First-principles data

compound & symmetry & functional & cell volume V (Z = 4) [Å³] \\
\hline
NbS2Cl2 & C2/m & r2SCAN+D4 & 440.4 \\